Simulation summary

| Formula | Method | Mixing enthalpy ΔH_mix relative to the binaries [meV per atom] |
|---|---|---|
| cubic (3C) BP film 6 microns thick with a dopant density of 1 x 10^16 cm^-3 | DFT-PBEsol | 0.0 |